DFT results

compound; symmetry; system; theory; remark; result
Sr₂Nb₂O₇(010) deposited on BaSnO₃(110); -; -; r2SCAN+rVV10; -; "ideal work of separation 1.16 J m⁻²; shortest distance across the interface 2.38 angstrom; dipole potential step across the interface -0.0818 eV"
In₂Al₅As₄Sb₃; R3m, No. 160; -; optB88-vdW; doubtful: it includes the strain energy of another functional's geometry; ΔE_f -0.31 eV atom⁻¹
Fe₅Sn; Cmmm, No. 65; on the lattice of Fe5Ge; r2SCAN+rVV10; -; net spin moment 2.11 μB per atom
Pt₄ZnSi₃; Pm, No. 6; -; r²SCAN; -; density of states at the Fermi level 0.21 per eV per atom